According to DFT (r2SCAN), WAl2Sr3O9 in P-3m1, #164 (300 K) has a κ_lat (a axis) of 8.3 W/mK, a b-direction phonon thermal conductivity k_ph of 8.3 W/mK and a phonon thermal conductivity parallel to c of 8.4 W/mK.